Simulation summary

[PBEsol] Rb2Na3LiH6 (C2) (remark: doubtful: the cell and its end members may not have kept one structure): formation energy referenced to the Immm phases of RbNa2H3 and RbLi2H3 = 11.19 meV per atom